Computed values

Crystal	Symmetry	Theory	Result
AgCa2Si3	Fmmm	r2SCAN meta-GGA	conventional cell volume 1031 Å³; number of atoms in the cell 48
Co2GeZn2	P-3m1	HISS	cell volume V (5 atoms) 65.22 Å³
O2SnSr	Pmmn	SevenNet-0 (machine-learned potential)	cell volume 182.4 Å³; number of formula units Z 2
CoGa3Ti4	P4/mmm	r2SCAN meta-GGA	cell volume V (8 atoms) 119.4 Å³